DFT results

Formula; Symmetry; Functional; Optical dielectric constant (real part, 633 nm); Optical dielectric constant (imaginary part, 633 nm)
cubic Ca3SiN; Pm-3m; DFT (r2SCAN); 3.2; 1.7
CrFe2B4; Immm; DFT (r2SCAN); 2.9; 20
tetragonal La2MgAu3Ge4; P-4m2; DFT (r2SCAN); 3.5; 21
tetragonal Y2MnPdC; P4/mmm; DFT (r2SCAN); -1.0; 12
monoclinic NiCuZn4; C2/m; DFT (r2SCAN); -5.4; 11
orthorhombic TiNb2Ge6; C222; DFT (r2SCAN); 15; 34
orthorhombic Hf2TiNi2; Immm; DFT (r2SCAN); -6.0; 23
hexagonal CaPd4Al6; P-6m2; DFT (r2SCAN); -12; 12